Simulation summary

Compound, Space group, Functional, Film extinction coefficient at 365 nm, Film refractive index at 365 nm
Al5Co6Fe, "Cmmm, No. 65", "r²SCAN, with independent particles", 2.05, 2.02